First-principles data

r2SCAN with HSE06 band edges gives a S antisite on the Cl site (SCl) in BiAgSCl2 (Cmcm, no. 63) (under the most favorable growth conditions for the defect) a formation energy E_f of the defect with charge +1 for a Fermi level at the top of the valence band of 0.67 eV, a formation energy E_f of the defect with charge 0 for a Fermi level at the top of the valence band of 0.71 eV and a formation energy E_f of the defect with charge -1 for a Fermi level at the top of the valence band of 1.13 eV.
r2SCAN with HSE06 band edges gives S incorporated on the F sublattice (SF) in SbO2F (Cc, no. 9) (reservoirs: phases into which the host would decompose) (remark: further charges may be stable) a formation energy E_f of the defect with charge +2 for a Fermi level at the top of the valence band of 2.69 eV, a formation energy E_f of the defect with charge +1 for a Fermi level at the top of the valence band of 3.99 eV, a formation energy E_f of the defect with charge 0 for a Fermi level at the top of the valence band of 6.65 eV and a formation energy E_f of the defect with charge -1 for a Fermi level at the top of the valence band of 9.59 eV.
r2SCAN with HSE06 band edges gives Cd on Zn's site in Cd2ZnO3 (Imm2) (in the growth that favours it most) a formation energy E_f of the defect with charge 0 for a Fermi level at the top of the valence band of 0.34 eV.
r2SCAN with HSE06 band edges gives O incorporated on the Te sublattice (OTe) in skutterudite Co2Ge3Te3 (18f site at (0.05, 0.6, 0.6), most favorable growth conditions for the defect) (remark: further charges may be stable) a formation energy E_f of the defect with charge 0 for a Fermi level at the top of the valence band of 2.49 eV and a formation energy E_f of the defect with charge -1 for a Fermi level at the top of the valence band of 3.38 eV.
r2SCAN with HSE06 band edges gives Y on Cu's site in YCuS2 (Pnma) (in the growth that favours it most) a formation energy E_f of the defect with charge +2 for a Fermi level at the top of the valence band of 0.37 eV, a formation energy E_f of the defect with charge 0 for a Fermi level at the top of the valence band of 4.73 eV, a formation energy E_f of the defect with charge -1 for a Fermi level at the top of the valence band of 7.26 eV and a formation energy E_f of the defect with charge -2 for a Fermi level at the top of the valence band of 10.21 eV.
r2SCAN with HSE06 band edges predicts that N incorporated on the Se sublattice (NSe) in CuYSe2 (C2/m, no. 12) (4i, frac. coords. 0.38 0 0.71, growth conditions minimizing the defect's E_form) has a formation energy E_f of the defect with charge 0 for a Fermi level at the top of the valence band of 3.03 eV and a formation energy E_f of the defect with charge -1 for a Fermi level at the top of the valence band of 3.07 eV.
r2SCAN+rVV10 with HSE06 band edges gives H in an interstitial position (H_i) in SiSeS (P21/c, no. 14) (under the most favorable growth conditions for the defect) a formation energy E_f of the defect with charge +1 for a Fermi level at the top of the valence band of 0.04 eV, a formation energy E_f of the defect with charge 0 for a Fermi level at the top of the valence band of 2.52 eV and a formation energy E_f of the defect with charge -1 for a Fermi level at the top of the valence band of 3.94 eV.
r2SCAN+rVV10 with HSE06 band edges predicts that Co on Al's site in Sr3AlAs3 (Cmce) (in the growth that favours it most) has a formation energy E_f of the defect with charge +3 for a Fermi level at the top of the valence band of 1.09 eV, a formation energy E_f of the defect with charge +2 for a Fermi level at the top of the valence band of 0.50 eV, a formation energy E_f of the defect with charge +1 for a Fermi level at the top of the valence band of 0.49 eV, a formation energy E_f of the defect with charge 0 for a Fermi level at the top of the valence band of 0.66 eV, a formation energy E_f of the defect with charge -1 for a Fermi level at the top of the valence band of 1.37 eV and a formation energy E_f of the defect with charge -2 for a Fermi level at the top of the valence band of 3.04 eV.
r2SCAN with HSE06 band edges predicts that interstitial As (As_i) in Na8GeAs4 (Fd-3m, no. 227) (under the most favorable growth conditions for the defect) has a formation energy E_f of the defect with charge +1 for a Fermi level at the top of the valence band of 0.55 eV, a formation energy E_f of the defect with charge 0 for a Fermi level at the top of the valence band of 1.12 eV and a formation energy E_f of the defect with charge -1 for a Fermi level at the top of the valence band of 1.97 eV.
r2SCAN+rVV10 with HSE06 band edges gives O incorporated on the Sb sublattice (OSb) in hexagonal antiperovskite Ba3SbN (P63/mmc, no. 194) (under the most favorable growth conditions for the defect) (remark: further charges may be stable) a formation energy E_f of the defect with charge +1 for a Fermi level at the top of the valence band of 1.37 eV and a formation energy E_f of the defect with charge 0 for a Fermi level at the top of the valence band of 2.04 eV.
r2SCAN+rVV10 with HSE06 band edges gives Ho incorporated on the Zn sublattice (HoZn) in BeZnTe2 (Pmn21, no. 31) (under the most favorable growth conditions for the defect) a formation energy E_f of the defect with charge 0 for a Fermi level at the top of the valence band of 3.10 eV.
r2SCAN with HSE06 band edges gives H in an interstitial position (H_i) in InBi2AgS5 (Cmc21, no. 36) (under the most favorable growth conditions for the defect) a formation energy E_f of the defect with charge +1 for a Fermi level at the top of the valence band of -0.08 eV and a formation energy E_f of the defect with charge -1 for a Fermi level at the top of the valence band of 3.06 eV.
r2SCAN with HSE06 band edges gives interstitial Sr (Sr_i) in scheelite-type MoSrO4 (I41/a, no. 88) (under the most favorable growth conditions for the defect) (remark: further charges may be stable) a formation energy E_f of the defect with charge +2 for a Fermi level at the top of the valence band of -3.48 eV, a formation energy E_f of the defect with charge +1 for a Fermi level at the top of the valence band of 0.14 eV and a formation energy E_f of the defect with charge 0 for a Fermi level at the top of the valence band of 4.46 eV.
r2SCAN+rVV10 with HSE06 band edges gives Fe incorporated on the Sb sublattice (FeSb) in Sb2Se3 (C2/m, no. 12) (4i, frac. coords. 0.3 0 0.86, growth conditions minimizing the defect's E_form) a formation energy E_f of the defect with charge +3 for a Fermi level at the top of the valence band of 0.57 eV, a formation energy E_f of the defect with charge +2 for a Fermi level at the top of the valence band of 0.43 eV, a formation energy E_f of the defect with charge +1 for a Fermi level at the top of the valence band of 0.49 eV, a formation energy E_f of the defect with charge 0 for a Fermi level at the top of the valence band of 0.11 eV and a formation energy E_f of the defect with charge -1 for a Fermi level at the top of the valence band of 0.61 eV.
r2SCAN with HSE06 band edges predicts that a vacancy on the Pb sublattice (VPb) in PbCa2 (Pnma, no. 62) (under the most favorable growth conditions for the defect) has a formation energy E_f of the defect with charge +2 for a Fermi level at the top of the valence band of 0.70 eV, a formation energy E_f of the defect with charge +1 for a Fermi level at the top of the valence band of 0.58 eV, a formation energy E_f of the defect with charge 0 for a Fermi level at the top of the valence band of 0.79 eV and a formation energy E_f of the defect with charge -2 for a Fermi level at the top of the valence band of 2.43 eV.
r2SCAN+rVV10 with HSE06 band edges gives Sn incorporated on the In sublattice (SnIn) in InTm2Na3Se6 (C2/m, no. 12) (under the most favorable growth conditions for the defect) a formation energy E_f of the defect with charge +1 for a Fermi level at the top of the valence band of -1.00 eV, a formation energy E_f of the defect with charge 0 for a Fermi level at the top of the valence band of 0.14 eV and a formation energy E_f of the defect with charge -1 for a Fermi level at the top of the valence band of 1.40 eV.
r2SCAN with HSE06 band edges gives F on O's site in Tm2Ti2O7 (Fd-3m) (site 48f at 0.42 0.12 0.12, in the growth that favours it most) (remark: further charges may be stable) a formation energy E_f of the defect with charge +1 for a Fermi level at the top of the valence band of -2.98 eV.
r2SCAN+rVV10 with HSE06 band edges predicts that Mg incorporated on the In sublattice (MgIn) in InAsS3 (Pnma, no. 62) (under the most favorable growth conditions for the defect) has a formation energy E_f of the defect with charge +1 for a Fermi level at the top of the valence band of 0.44 eV and a formation energy E_f of the defect with charge -1 for a Fermi level at the top of the valence band of 1.76 eV.
r2SCAN with HSE06 band edges gives a Pd antisite on the Ba site (PdBa) in PdBaTeO6 (P312, no. 149) (reservoirs: phases into which the host would decompose) (remark: further charges may be stable) a formation energy E_f of the defect with charge 0 for a Fermi level at the top of the valence band of 2.68 eV, a formation energy E_f of the defect with charge -1 for a Fermi level at the top of the valence band of 5.06 eV and a formation energy E_f of the defect with charge -2 for a Fermi level at the top of the valence band of 8.05 eV.
r2SCAN with HSE06 band edges predicts that H in an interstitial position (H_i) in CuErS2 (Pnma, no. 62) (under the most favorable growth conditions for the defect) has a formation energy E_f of the defect with charge +1 for a Fermi level at the top of the valence band of 0.39 eV, a formation energy E_f of the defect with charge 0 for a Fermi level at the top of the valence band of 2.45 eV, a formation energy E_f of the defect with charge -1 for a Fermi level at the top of the valence band of 3.63 eV and a formation energy E_f of the defect with charge -2 for a Fermi level at the top of the valence band of 6.78 eV.
r2SCAN with HSE06 band edges predicts that Si incorporated on the Ga sublattice (SiGa) in GaIn3O6 (R-3, no. 148) (Wyckoff 3a (0, 0, 0), at the chemical potential limit that most favors the defect) has a formation energy E_f of the defect with charge +1 for a Fermi level at the top of the valence band of -2.49 eV and a formation energy E_f of the defect with charge 0 for a Fermi level at the top of the valence band of 0.48 eV.
r2SCAN with HSE06 band edges gives a Mg antisite on the Al site (MgAl) in AlMg2CuSe4 (I-42m, no. 121) (under the most favorable growth conditions for the defect) (remark: further charges may be stable) a formation energy E_f of the defect with charge 0 for a Fermi level at the top of the valence band of 0.94 eV and a formation energy E_f of the defect with charge -1 for a Fermi level at the top of the valence band of 1.57 eV.
r2SCAN with HSE06 band edges predicts that Li on Ca's site in Ca2Al2Sn2O9 (Pbcn) (in the growth that favours it most) (remark: further charges may be stable) has a formation energy E_f of the defect with charge 0 for a Fermi level at the top of the valence band of 2.13 eV and a formation energy E_f of the defect with charge -1 for a Fermi level at the top of the valence band of 3.80 eV.
r2SCAN with HSE06 band edges predicts that a vacancy on the O sublattice (VO) in Ti3ZrPb4O12 (I4mm, no. 107) (4b position, fractional coordinates 0, 0.5, 0.07, optimal growth conditions for forming the defect) has a formation energy E_f of the defect with charge +2 for a Fermi level at the top of the valence band of -2.60 eV and a formation energy E_f of the defect with charge 0 for a Fermi level at the top of the valence band of 2.95 eV.
r2SCAN with HSE06 band edges predicts that an Al antisite on the Ga site (AlGa) in AlGaP2 (I-42d, no. 122) (under the most favorable growth conditions for the defect) has a formation energy E_f of the defect with charge 0 for a Fermi level at the top of the valence band of -0.02 eV.
r2SCAN+rVV10 with HSE06 band edges predicts that a vacancy on the Sb sublattice (VSb) in RbSbS2 (P-1, no. 2) (2i, frac. coords. 0.31 0.42 0.85, growth conditions minimizing the defect's E_form) (remark: further charges may be stable) has a formation energy E_f of the defect with charge +3 for a Fermi level at the top of the valence band of -0.25 eV, a formation energy E_f of the defect with charge +1 for a Fermi level at the top of the valence band of -0.02 eV, a formation energy E_f of the defect with charge -1 for a Fermi level at the top of the valence band of 2.25 eV and a formation energy E_f of the defect with charge -3 for a Fermi level at the top of the valence band of 5.56 eV.
r2SCAN with HSE06 band edges predicts that Zn vacancy in orthorhombic ZnSb (Pbca) (in the growth that favours it most) (remark: further charges may be stable) has a formation energy E_f of the defect with charge 0 for a Fermi level at the top of the valence band of 0.89 eV, a formation energy E_f of the defect with charge -1 for a Fermi level at the top of the valence band of 0.90 eV and a formation energy E_f of the defect with charge -2 for a Fermi level at the top of the valence band of 0.91 eV.
r2SCAN+rVV10 with HSE06 band edges gives a vacancy on the Ba sublattice (VBa) in Bi2CaBa2 (Cmc21, no. 36) (Wyckoff 4a (0, 0.04, 0), at the chemical potential limit that most favors the defect) a formation energy E_f of the defect with charge -2 for a Fermi level at the top of the valence band of 3.55 eV.
r2SCAN with HSE06 band edges gives a vacancy on the Bi sublattice (VBi) in Bi3SbO7 (P-1, no. 2) (2i, frac. coords. 0.26 0.54 0.37, growth conditions minimizing the defect's E_form) a formation energy E_f of the defect with charge -3 for a Fermi level at the top of the valence band of 6.57 eV.
r2SCAN with HSE06 band edges gives interstitial Zn (Zn_i) in ZnCdO2 (Pna21, no. 33) (under the most favorable growth conditions for the defect) (remark: further charges may be stable) a formation energy E_f of the defect with charge +2 for a Fermi level at the top of the valence band of -1.59 eV and a formation energy E_f of the defect with charge 0 for a Fermi level at the top of the valence band of 1.52 eV.
r2SCAN with HSE06 band edges gives a Zn antisite on the N site (ZnN) in TaZn2N3 (Cmc21, no. 36) (Wyckoff position 4a at (0, 0.35, 0.86), chemical potentials set by the host's decomposition phases) (remark: further charges may be stable) a formation energy E_f of the defect with charge +2 for a Fermi level at the top of the valence band of 1.54 eV, a formation energy E_f of the defect with charge +1 for a Fermi level at the top of the valence band of 3.33 eV, a formation energy E_f of the defect with charge 0 for a Fermi level at the top of the valence band of 5.69 eV, a formation energy E_f of the defect with charge -1 for a Fermi level at the top of the valence band of 8.25 eV and a formation energy E_f of the defect with charge -2 for a Fermi level at the top of the valence band of 11.53 eV.
r2SCAN+rVV10 with HSE06 band edges predicts that W vacancy in 2H-WTe2 (P63/mmc) (in the growth that favours it most) has a formation energy E_f of the defect with charge +2 for a Fermi level at the top of the valence band of 2.16 eV, a formation energy E_f of the defect with charge +1 for a Fermi level at the top of the valence band of 2.27 eV, a formation energy E_f of the defect with charge 0 for a Fermi level at the top of the valence band of 2.60 eV, a formation energy E_f of the defect with charge -1 for a Fermi level at the top of the valence band of 3.34 eV, a formation energy E_f of the defect with charge -2 for a Fermi level at the top of the valence band of 4.38 eV and a formation energy E_f of the defect with charge -3 for a Fermi level at the top of the valence band of 5.63 eV.